Computed values

When the Hf-Ru-Ir compound Hf4Ru3Ir in I4/mmm is calculated with r2SCAN meta-GGA, the Hf 5d partial density of states at the Fermi level per eV per Hf atom is 0.31, the Ru 4d partial density of states at the Fermi level per eV per Ru atom is 0.44 and the Ir 5d partial density of states at the Fermi level per eV per Ir atom is 0.48.
We ran r2SCAN meta-GGA on Ti4MoBi2 in I4/mcm and found that its Ti 3d partial density of states at the Fermi level per eV per Ti atom is 0.87, its Mo 4d partial density of states at the Fermi level per eV per Mo atom is 0.25, its Bi 6s partial density of states at the Fermi level per eV per Bi atom is 0.009 and its Bi 6p partial density of states at the Fermi level per eV per Bi atom is 0.19.
We ran r2SCAN meta-GGA on the Sm-Pd-Ga compound SmPd2Ga in Pnma and found that its Sm 5d partial density of states at the Fermi level per eV per Sm atom is 0.60, its Pd 4d partial density of states at the Fermi level per eV per Pd atom is 0.19, its Ga 4s partial density of states at the Fermi level per eV per Ga atom is 0.059 and its Ga 4p partial density of states at the Fermi level per eV per Ga atom is 0.63.
We ran r²SCAN+U+rVV10 on InV2Cl6 (indium vanadium chloride) in P-31m and found that its In 5s partial density of states at the Fermi level per eV per In atom is 0.18, its In 5p partial density of states at the Fermi level per eV per In atom is 0.001, its V 3d partial density of states at the Fermi level per eV per V atom is 0.020 and its Cl 3p partial density of states at the Fermi level per eV per Cl atom is 0.021.
When GaHfTe (gallium hafnium telluride) in P4/nmm is calculated with r2SCAN meta-GGA, the Ga 4s partial density of states at the Fermi level per eV per Ga atom is 0.023, the Ga 4p partial density of states at the Fermi level per eV per Ga atom is 0.35, the Hf 5d partial density of states at the Fermi level per eV per Hf atom is 0.65, the Te 5s partial density of states at the Fermi level per eV per Te atom is 0.013 and the Te 5p partial density of states at the Fermi level per eV per Te atom is 0.19.
We ran r2SCAN meta-GGA on LiSnS2 (lithium tin sulfide) in R-3m and found that its Sn 5s partial density of states at the Fermi level per eV per Sn atom is 0.49, its Sn 5p partial density of states at the Fermi level per eV per Sn atom is 0.030 and its S 3p partial density of states at the Fermi level per eV per S atom is 0.40.
When FePt12Sn3 in P4/mmm is calculated with r2SCAN meta-GGA, the Fe 3d partial density of states at the Fermi level per eV per Fe atom is 0.12, the Pt 5d partial density of states at the Fermi level per eV per Pt atom is 0.45, the Sn 5s partial density of states at the Fermi level per eV per Sn atom is 0.012 and the Sn 5p partial density of states at the Fermi level per eV per Sn atom is 0.060.
We ran r2SCAN meta-GGA on the Nb-Ni-Rh compound Nb2NiRh in P4/mmm and found that its Nb 4d partial density of states at the Fermi level per eV per Nb atom is 0.99, its Ni 3d partial density of states at the Fermi level per eV per Ni atom is 0.72 and its Rh 4d partial density of states at the Fermi level per eV per Rh atom is 0.48.